Calculated properties

Formula  Space group  Case  Theory  Remark  Result
Al4Ag3MgLa2  P-4m2  -  DFT (r2SCAN)  -  atomic volume 21.9 A^3/atom
SrPd3O4  Pm-3n  -  DFT (r2SCAN)  -  rate of change of the top mode's frequency with pressure 6.0 cm-1/GPa; mode Grüneisen parameter γ of the highest optical phonon 1.95; lowest mode Grüneisen constant from 50 cm-1 upwards 0.5; K0 173 GPa
Tl3NbS4  I-43m  -  DFT (r2SCAN)  -  Kurtz–Perry effective second-harmonic generation coefficient dKP 10.1 pm/V; maximum SHG coefficient d for parallel pump and harmonic polarizations 13.8 pm/V; refractive index 2.59; Miller δ 0.054 pm/V
SnLiFrF6  P312  -  DFT (r2SCAN)  -  calculated band-gap energy 6.18 eV
Tc7Ce4Ge6  Im-3m  -  DFT (r2SCAN)  -  theoretical density 9.24 g/cm^3; crystal binding energy relative to isolated atoms 5.35 eV/atom; DOS(EF) 0.85 per eV per atom
NbTlNa2O4  I-42m  (001) biaxial strain, ε = -1%  DFT (r2SCAN)  -  calculated minimum direct energy gap 3.985 eV
cadmium(II) telluride  -  tellurium-site phosphorus neighboring tellurium-site arsenic  hybrid DFT (HSE06)  the host may rearrange around As_Te(+1); the host may rearrange around P_Te(+1)  Eb for As_{Te}^1+ + P_{Te}^1+ ⇌ (As_{Te}-P_{Te})^2+ (positive = bound) 0.88 eV
CuCr2O4  I41/amd  -  r2SCAN+U, with HSE06's ε∞  -  highest zone-centre phonon wavenumber with the longitudinal-optical (LO) correction 680 1/cm; static birefringence Δn(0) 5.291